Computed values

- GeSiTe3 [P-31m]: r²SCAN+D4 conventional cell volume 292.6 Å³, number of atoms in the cell 10